DFT results

compound & space group & theory & result \\
\hline
orthorhombic Nb & #70 & DFT-HSE06 & unit-cell volume (8 atoms) 145.3 Å³ \\
orthorhombic PdAuCuIn & #22 & DFT-PBEsol & cell volume (Z = 4) 250.7 Å³; volume per atom 15.67 Å³ \\
rock-salt SrO & - & r2SCANh & unit cell volume (8 atoms) 136.7 Å³; volume per atom 17.09 Å³ \\
monoclinic HfZr2S6 & #12 & HSE06+D3(BJ) & volume of the unit cell 383.6 Å³; number of formula units Z 2 \\
cubic Sc4O3N & #221 & DFT-r2SCAN & unit cell volume (8 atoms) 88.64 Å³ \\
tetragonal CuBi2As & #123 & DFT-r2SCAN & conventional cell volume 97.96 Å³; number of atoms in the cell 4 \\
tetragonal AlInSb2 & #115 & MACE-MPA-0 (machine-learned potential) & conventional cell volume 131.3 Å³; number of formula units Z 1 \\
cubic ZrNbCr4 & #216 & MS-B86bl & unit-cell volume (24 atoms) 340.5 Å³ \\
tetragonal Zr2Si & #139 & DFT-r2SCAN & unit cell volume (Z = 4) 234.0 Å³; volume per atom 19.50 Å³ \\
chalcopyrite AgAlS2 & #122 & HSE12 & cell volume V 340.4 Å³; number of atoms in the cell 16; volume per atom 21.28 Å³ \\
tetragonal ordered Mg0.5Zn0.5BeSe2 & #111 & DFT-r2SCAN & cell volume 165.4 Å³; number of atoms in the cell 8; volume per atom 20.67 Å³ \\
orthorhombic InGa2As3 & #44 & SevenNet-0+D3(BJ) (machine-learned potential) & conventional cell volume 295.6 Å³; number of atoms in the cell 12 \\
tetragonal ordered Cs0.5Li0.5Cl & #129 & DFT-PBE & unit-cell volume (8 atoms) 236.1 Å³ \\
tetragonal Rb2SCl4Br2 & #139 & DFT-r2SCAN & volume of the conventional unit cell 519.8 Å³; number of formula units Z 2; volume per atom 28.88 Å³ \\
tetragonal CaAu2Ga2 & #129 & DFT-r2SCAN & volume of the conventional unit cell 202.6 Å³; number of atoms in the cell 10 \\
orthorhombic TiAuZnAl & #47 & PET-OMAD-S (machine-learned potential) & unit-cell volume (Z = 1) 61.36 Å³ \\
triclinic Zn3Sn3P4 & #2 & r2SCAN+rVV10 & cell volume (Z = 8) 1870 Å³ \\
hexagonal Zr2S & #194 & r2SCAN+SOC & cell volume (6 atoms) 122.6 Å³ \\
BaCaSn2O6 & P4/mmm & DFT-PBE & cell volume 140.4 Å³; number of atoms in the cell 10 \\
AgCuGa2Se4 & I-4 & SevenNet-0 (machine-learned potential) & cell volume 386.9 Å³; number of atoms in the cell 16 \\
Ba2LaSbO6 & Fm-3m & DFT-r2SCAN & conventional cell volume (40 atoms) 651.1 Å³; volume per atom 16.28 Å³ \\
tetragonal TiNbIr3 & #107 & DFT-r2SCAN & unit cell volume 152.0 Å³; number of atoms in the cell 10; volume per atom 15.20 Å³ \\
cubic ordered KTa0.5Nb0.5O3 & #225 & DFT-PBEsol & cell volume V 506.7 Å³; number of atoms in the cell 40 \\
Zn5In2S8 & I-4m2 & DFT-PBEsol & unit cell volume 633.1 Å³; number of formula units Z 2 \\
rhombohedral MnTi2PbO6 & #146 & DFT-PBEsol & volume of the unit cell (hexagonal axes, Z = 3) 344.8 Å³; volume per atom 11.49 Å³ \\
rhombohedral NaPbP & #160 & DFT-r2SCAN & unit cell volume (hexagonal axes) 247.5 Å³; number of formula units Z 3 \\
NbAu & P4/mmm & DFT-HSE06 & unit cell volume 34.52 Å³; number of atoms in the cell 2; volume per atom 17.26 Å³ \\
GeNbS2 & P63/mmc & DFT-r2SCAN & volume of the conventional unit cell 156.6 Å³; number of formula units Z 2 \\
tetragonal MgZrN2 & #141 & DFT (LDA) & unit cell volume 176.3 Å³; number of formula units Z 4; volume per atom 11.02 Å³ \\
cubic Sr4Cu3MnO9 & #223 & DFT-r2SCAN & cell volume 438.3 Å³; number of formula units Z 2 \\
monoclinic TiNb5N3 & #8 & DFT-r2SCAN & unit cell volume (18 atoms) 238.3 Å³ \\
trigonal MgZn5O6 & #156 & SevenNet-l3i5 (machine-learned potential) & unit cell volume (12 atoms) 148.6 Å³ \\